Simulation summary

We ran r2SCAN on Au3BaIn2Tl in Pm, monoclinic and found that its unit cell volume (14 atoms) is 349.8 Å³ and its volume per atom is 24.99 Å³.

When CO4Si in P21, monoclinic is calculated with r2SCAN, the unit-cell volume is 127.2 Å³, the number of atoms in the cell is 12 and the volume per atom is 10.60 Å³.

When HfZr2O6 in Immm is calculated with LDA, the conventional cell volume is 189.5 Å³ and the number of atoms in the cell is 18.

We ran HISS on ScIrCo4 in F-43m and found that its volume of the unit cell is 326.8 Å³ and its number of formula units Z is 4.

When Ca2Cs2O6Te in C2/m, monoclinic is calculated with r2SCAN, the volume of the conventional unit cell is 410.5 Å³ and the number of atoms in the cell is 22.

We ran r²SCANh on Zr3Mo8SiO32 in C2 and found that its cell volume V is 1120 Å³ and its number of formula units Z is 2.

We ran r²SCAN+rVV10 on Cl2O3TeZn2 in P21/m, monoclinic and found that its volume of the unit cell (16 atoms) is 269.1 Å³.

We ran r²SCAN+SOC on AlGa2InN2Sb2 in Pm, monoclinic and found that its unit cell volume (8 atoms) is 161.0 Å³.

When CsHgBr3 in Pm-3m is calculated with PET-OMat-S (machine-learned potential), the volume of the unit cell (5 atoms) is 183.9 Å³.

We ran r2SCAN on CuPt-ordered In0.5Ga0.5P in R3m, rhombohedral and found that its unit cell volume (hexagonal axes) is 275.8 Å³ and its number of atoms in the cell is 12.

We ran PBEsol on AlAs2In4P3 in I-4m2, tetragonal (remark: doubtful: it relaxed to a cell whose proportions differ from the given one's by over 8%) and found that its cell volume V is 507.9 Å³ and its number of atoms in the cell is 20.

When O2PbV in R-3m, rhombohedral is calculated with SevenNet-l3i5 (machine-learned potential), the cell volume V (hexagonal axes, Z = 3) is 186.5 Å³ and the volume per atom is 15.54 Å³.

When NaOsAlH6 in F-43m is calculated with r²SCAN+rVV10, the cell volume V is 323.3 Å³ and the number of atoms in the cell is 36.

When LaPd4Sn2 in I4/mcm, tetragonal is calculated with PBEsol, the cell volume V is 546.6 Å³, the number of formula units Z is 4 and the volume per atom is 19.52 Å³.

When La2FeTiS6 in Fm-3m is calculated with PBEsol, the volume of the conventional unit cell is 748.9 Å³ and the number of formula units Z is 4.

When C4Si3Ti in P-4m2, tetragonal is calculated with GFN1-xTB (tight binding), the volume of the unit cell is 90.52 Å³, the number of formula units Z is 1 and the volume per atom is 11.32 Å³.

We ran r²SCAN+U+rVV10 on O6Sc3V in Ia-3, cubic and found that its cell volume is 916.0 Å³ and its number of atoms in the cell is 80.

When VS2 in Fmm2 is calculated with r²SCAN+D3(BJ), the volume of the conventional unit cell is 211.3 Å³, the number of formula units Z is 4 and the volume per atom is 17.61 Å³.

When cubic spinel zinc gallium oxide is calculated with RPBE, the volume of the unit cell is 620.5 Å³ and the number of formula units Z is 8.

We ran PET-MAD-S 1.6 (machine-learned potential) on Al4BGaN6 in Cm, monoclinic and found that its unit-cell volume (24 atoms) is 234.3 Å³.

When AuInSb2 in Cmmm, orthorhombic is calculated with r2SCAN, the cell volume is 209.5 Å³ and the number of atoms in the cell is 8.

When trisilver phosphate in P-43n, cubic is calculated with r2SCAN, the cell volume is 218.1 Å³ and the number of formula units Z is 2.

When AsCoO4 in C2/m, monoclinic is calculated with r²SCAN+D3(BJ), the unit cell volume is 123.5 Å³ and the number of atoms in the cell is 12.

When In4GaP4As in I-4m2 is calculated with r2SCAN, the unit cell volume (20 atoms) is 502.2 Å³.

When N2NbV in P3m1, trigonal is calculated with PBE, the cell volume V is 47.84 Å³ and the number of atoms in the cell is 4.

We ran r²SCAN+U on AgCr3O8 in C2/m, monoclinic and found that its unit cell volume (Z = 2) is 319.7 Å³ and its volume per atom is 13.32 Å³.

When Ni2TiWZn2 in P-3m1, trigonal is calculated with MS0, the volume of the unit cell is 76.92 Å³ and the number of atoms in the cell is 6.

We ran r²SCAN+rVV10 on TaFe2As3 in P-6m2 and found that its cell volume V is 94.38 Å³, its number of atoms in the cell is 6 and its volume per atom is 15.73 Å³.

When AlFeMn in P4/nmm, tetragonal is calculated with MACE-MPA-0 (machine-learned potential), the conventional cell volume (6 atoms) is 72.14 Å³.

When boron antimonide in Pm-3m, cubic is calculated with PBEsol, the cell volume (Z = 1) is 32.31 Å³.

We ran r2SCAN on chalcopyrite lithium gallium ditelluride in I-42d, tetragonal and found that its unit cell volume (Z = 4) is 480.8 Å³.

We ran r2SCAN on CuMg in P4/mmm, tetragonal and found that its conventional cell volume is 30.34 Å³, its number of atoms in the cell is 2 and its volume per atom is 15.17 Å³.